First-principles data

Formula & Space group & Theory & low-frequency dielectric constant \\
\hline
SrCaMnSe3 & Cmcm & r²SCAN+rVV10 and HSE06 & 11.2 \\